Simulation summary

ScInTe3 [R3m, #160]
functional: MPB, on r2SCAN with the gap of HSE06
minimum waveguide pitch (two guides, λ = 1550 nm): 1150 nm